With DFT-r2SCAN, we obtain for Pt2Si (I4/mmm) a rise of the highest Raman-active line for 1% of linear compression of 10.5 cm⁻¹.